First-principles data

r²SCAN run on Y2Ga3Al2 (Cmcm) finished: worst-axis ρ_0λ = 40.1 ×10⁻¹⁶ Ω m²
r²SCAN run on HfTi2Sn (Cmcm) finished: worst-axis ρ_0λ = 41.1 ×10⁻¹⁶ Ω m²
r²SCAN run on Hf2PtAu6 (C2/m) finished: worst-axis ρ_0λ = 31.0 ×10⁻¹⁶ Ω m²
r²SCAN run on Fe3GaN (R-3m) finished: worst-axis ρ_0λ = 171 ×10⁻¹⁶ Ω m²
r²SCAN run on Ta5Cu (C2/m) finished: worst-axis ρ_0λ = 18.2 ×10⁻¹⁶ Ω m²
r²SCAN run on Er3Cu4Sn4 (Immm) finished: worst-axis ρ_0λ = 49.2 ×10⁻¹⁶ Ω m²
r²SCAN run on BaMgPdSn2 (I-4m2) finished: worst-axis ρ_0λ = 19.7 ×10⁻¹⁶ Ω m²
r²SCAN run on TaNb12Au3 (Pmmm) finished: worst-axis ρ_0λ = 22.0 ×10⁻¹⁶ Ω m²
r²SCAN run on ScZrFe2Si2C (Cm) finished: worst-axis ρ_0λ = 50.0 ×10⁻¹⁶ Ω m²
r²SCAN run on Sc7Au3N2 (Cmmm) finished: worst-axis ρ_0λ = 48.3 ×10⁻¹⁶ Ω m²
r²SCAN run on Y2Ni2Al (Cmmm) finished: worst-axis ρ_0λ = 25.6 ×10⁻¹⁶ Ω m²
r²SCAN run on BaSrNi2 (Amm2) finished: worst-axis ρ_0λ = 43.8 ×10⁻¹⁶ Ω m²
r²SCAN run on Sc7Cu2Se2 (Imm2) finished: worst-axis ρ_0λ = 90.5 ×10⁻¹⁶ Ω m², spin polarization of the current = 18 %
r2SCAN+rVV10 run on Y4SnSbN (Cmcm) finished: worst-axis ρ_0λ = 36.5 ×10⁻¹⁶ Ω m², spin polarization of the current = 33 %
r²SCAN run on CoNi4Zn3 (P4/mmm) finished: worst-axis ρ_0λ = 20.5 ×10⁻¹⁶ Ω m²
r²SCAN run on Ca2MgCu (Cmcm) finished: worst-axis ρ_0λ = 17.2 ×10⁻¹⁶ Ω m²
r²SCAN run on Cs2Na(CO3)2 (R-3m) finished: worst-axis ρ_0λ = 432 ×10⁻¹⁶ Ω m², spin polarization of the current = -100 %
r²SCAN run on CoRh4Ir4 (I4/mmm) finished: worst-axis ρ_0λ = 9.86 ×10⁻¹⁶ Ω m²
r²SCAN run on CaCuZn (Pnma) finished: worst-axis ρ_0λ = 17.8 ×10⁻¹⁶ Ω m²
r²SCAN run on Sc2SnGe (P21/m) finished: worst-axis ρ_0λ = 56.8 ×10⁻¹⁶ Ω m²
r²SCAN run on Hf4AlC2O (P-6m2) finished: worst-axis ρ_0λ = 47.2 ×10⁻¹⁶ Ω m²
r²SCAN run on Mg4IrGe (C2/c) finished: worst-axis ρ_0λ = 24.7 ×10⁻¹⁶ Ω m²
r²SCAN run on LaCo12B6 (R-3m) finished: worst-axis ρ_0λ = 18.7 ×10⁻¹⁶ Ω m², spin polarization of the current = 55 %
r²SCAN run on BaSc2As2O (P4/mmm) finished: worst-axis ρ_0λ = 76.6 ×10⁻¹⁶ Ω m²